Crystal & Symmetry & System & Functional & Result \\
\hline
Ge1 Lu2 Ni2 Si1 & P-6m2 & - & revTPSS & density of states N(E) averaged over approximately E_F ± 0.2 eV 0.538 states/eV per atom \\
Al1 Nb1 Pd2 & P4/mmm & at 2 GPa & DFT (PBEsol) & density of states N(E) averaged over approximately E_F ± 0.2 eV 0.587 states/eV per atom; average band velocity magnitude at E_F 4.747 10⁵ m/s \\